DFT results

According to LDA, the Hf-Cu-Sn compound HfCuSn in P-62m (remark: doubtful: it includes the strain energy of another functional's geometry) has a total-energy difference E − E_P63mc of 66.24 meV per atom.